Simulation summary

PBEsol+DMFT gives a (001) film of ZrMnGe (about 14 Å thick (on the ordered crystal's own axes), with Hf for the outermost Zr) an electronic heat capacity coefficient γ of 14.451 mJ/(mol K²).
r2SCAN gives rhombohedral Ag1 Ga2 Rh1 Sc4 [R$\bar{3}$m, No. 166] an energy above hull of 39 meV/atom, a cohesive energy of 4.42 eV/atom, a states at Fermi level of 0.55 per eV per atom, an unenhanced Sommerfeld coefficient of 10.32 mJ/(mol K²) and a density of 5.94 g/cm³.
r2SCAN predicts that rhombohedral Ag1 Fe1 Pd2 [R$\bar{3}$m, No. 166] has an energy above hull of 50 meV/atom, a cohesive energy of 4.01 eV/atom, a states at Fermi level of 0.55 per eV per atom, an unenhanced Sommerfeld coefficient of 5.16 mJ/(mol K²) and a density of 10.48 g/cm³.
r2SCAN, quasi-harmonic to first order, at constant pressure, with the electrons' part, if any predicts that beta-strontium disilicide (SrSi2) [I4$_{1}$/amd, No. 141] has a heat capacity at constant pressure at 300 K by r2SCAN of 70.8 J/(mol K).
r2SCAN predicts that trigonal Ga6 N1 Ta10 [P$\bar{3}$1m, No. 162] has an energy above hull of 0.0 meV/atom, a cohesive energy of 6.45 eV/atom, a states at Fermi level of 0.31 per eV per atom, an unenhanced Sommerfeld coefficient of 12.6 mJ/(mol K²), a density of 13.93 g/cm³ and a formation energy with spin-orbit coupling of -0.498 eV/atom.
r2SCAN+U predicts that monoclinic Fe3 O16 V5 [P2, No. 3] has an energy above hull of 34 meV/atom, a states at Fermi level of 0.011 per eV per atom, an unenhanced Sommerfeld coefficient of 0.7 mJ/(mol K²) and a density of 4.74 g/cm³.
r2SCAN gives orthorhombic Al1 B4 Mn3 [Pmmm, No. 47] an energy above hull of 0.0 meV/atom, a cohesive energy of 5.14 eV/atom, a states at Fermi level of 0.31 per eV per atom, an unenhanced Sommerfeld coefficient of 5.84 mJ/(mol K²) and a density of 5.47 g/cm³.
r2SCAN gives monoclinic Ca4 Pd1 Rh1 [C2/c, No. 15] an energy above hull of 0.0 meV/atom, a cohesive energy of 3.43 eV/atom, a states at Fermi level of 0.45 per eV per atom, an unenhanced Sommerfeld coefficient of 6.36 mJ/(mol K²) and a density of 3.72 g/cm³.
PET-OMAD-S (machine-learned potential) predicts that cubic iron monosilicide (FeSi) [Pm$\bar{3}$m, No. 221] (P = 12 GPa) has a mean linear thermal expansion coefficient at 300 K of 7.898 10⁻⁶/K, a mean Grüneisen parameter at 300 K of 2.037, a heat capacity at constant pressure at 300 K of 41.46 J/(mol K) and an entropy at 298.15 K of 35.68 J/(mol K). In the lab, FeSi (P213) at ambient pressure shows a linear thermal expansion coefficient of 13 10⁻⁶/K (298 K), a heat capacity of 49.2 J/(mol K) (298 K) and a standard entropy of 11 cal/(mol K) (298 K).
r2SCAN predicts that MnRh4Al3 [I4/mmm] has an energy above hull of 0.0 meV/atom, a cohesive energy of 5.50 eV/atom, a states at Fermi level of 0.15 per eV per atom, an unenhanced Sommerfeld coefficient of 2.88 mJ/(mol K²) and a density of 8.48 g/cm³.
r2SCAN gives trigonal C1 Ge2 N1 Zr4 [P$\bar{3}$m1, No. 164] an energy above hull of 115 meV/atom, a cohesive energy of 6.45 eV/atom, a states at Fermi level of 0.39 per eV per atom, an unenhanced Sommerfeld coefficient of 7.28 mJ/(mol K²) and a density of 6.87 g/cm³.
r2SCAN predicts that orthorhombic As2 Ca1 Pt5 [Immm, No. 71] has an energy above hull of 116 meV/atom, a cohesive energy of 5.06 eV/atom, a states at Fermi level of 0.54 per eV per atom, an unenhanced Sommerfeld coefficient of 10.24 mJ/(mol K²), a density of 13.73 g/cm³ and a formation energy with spin-orbit coupling of -0.500 eV/atom.
r2SCAN predicts that rhombohedral N3 Sn2 Ti5 [R$\bar{3}$m, No. 166] has an energy above hull of 26 meV/atom, a cohesive energy of 5.73 eV/atom, a states at Fermi level of 0.67 per eV per atom, an unenhanced Sommerfeld coefficient of 15.7 mJ/(mol K²), a density of 6.48 g/cm³ and a formation energy with spin-orbit coupling of -1.303 eV/atom.
r2SCAN gives rhombohedral ordered FrCd$_{0.5}$Zn$_{1.5}$F$_{6}$ [R$\bar{3}$m, No. 166] an energy above hull of 0.0 meV/atom, a states at Fermi level of 0.23 per eV per atom, an unenhanced Sommerfeld coefficient of 4.86 mJ/(mol K²), a density of 5.57 g/cm³ and a formation energy with spin-orbit coupling of -2.428 eV/atom.
r2SCAN predicts that monoclinic Ir8 Ni1 Rh2 [C2/m, No. 12] has an energy above hull of 20 meV/atom, a cohesive energy of 6.59 eV/atom, a states at Fermi level of 0.99 per eV per atom, an unenhanced Sommerfeld coefficient of 25.6 mJ/(mol K²), a density of 19.67 g/cm³ and a formation energy with spin-orbit coupling of -0.010 eV/atom.
PBEsol+DMFT predicts that tetragonal Co2 Si3 V1 [P$\bar{4}$m2, No. 115] has an electronic heat capacity coefficient γ of 8.442 mJ/(mol K²).